Calculated properties

Calculations on tetragonal V2Pt3 (space group I4/mmm) with r²SCAN yield a cell volume per atom of 14.3 Å^3/atom.
With r²SCAN, we obtain for cubic Sr6Sn2N (space group Fm-3m) an average partial charge on strontium by Bader partitioning of 1.24 e, an average partial charge on tin by Bader partitioning of -2.51 e and an average partial charge on nitrogen by Bader partitioning of -1.99 e.
Calculations on monoclinic Y6Pt2Se3S (space group C2/m) with r²SCAN yield an elastic constant C46 of 10.7 GPa.
With r²SCAN+rVV10, we obtain for CuInTe2(001)/ZnSnSb2(100), lattice match 2 a shortest interatomic distance across the interface of 2.52 Å.
With r²SCAN, we obtain for the hexagonal TiTa2S6(0001) surface (space group P6_3/mcm) an E_vac − EF of 6.13 eV.
Calculations on alpha-LiBO2 with BLYP yield an E_f of -2.55 eV/atom. Experimentally, LiBO2 (P21/c) has a formation enthalpy of -1019.2 kJ/mol (298.15 K).
With HSE06, we obtain for kesterite BeCu2SnS4 an E_f of -0.64 eV/atom.
Calculations on Hf3Si2 on an O-terminated diamond(110) substrate with r²SCAN yield an interfacial energy γ of -2.99 J/m2.
With r²SCAN, we obtain for the triclinic TlCu7Ga8O16(110) surface (space group P1) (remark: may be polar) a γ_surf of 0.78 J/m2.
With r²SCAN+D3(BJ)-ATM, we obtain for Sr2CuInO3S (space group P4/nmm) (-0.8% biaxial strain in the (001) plane) a cell volume per atom of 15.9 Å^3/atom.
Calculations on conduction electrons in monoclinic ThCN (space group C2/m) with r²SCAN + SOC yield a thermopower at 900 K for a doping level of 1e+18 cm⁻³ of -756 μV K⁻¹, a thermopower at 900 K for a doping level of 1e+19 cm⁻³ of -562 μV K⁻¹, a thermopower at 900 K for a doping level of 1e+20 cm⁻³ of -363 μV K⁻¹ and a thermopower at 900 K for a doping level of 1e+21 cm⁻³ of -166 μV K⁻¹.
With r²SCAN + SOC, we obtain for hole transport in rhombohedral Ba2CuO2Cl (space group R-3m) (remark: The holes are so heavy that they may hop rather than move in bands, which the calculation assumes) a thermopower at 300 K for a doping level of 1e+18 cm⁻³ of 835 μV K⁻¹, a thermopower at 300 K for a doping level of 1e+19 cm⁻³ of 636 μV K⁻¹, a thermopower at 300 K for a doping level of 1e+20 cm⁻³ of 438 μV K⁻¹ and a thermopower at 300 K for a doping level of 1e+21 cm⁻³ of 238 μV K⁻¹.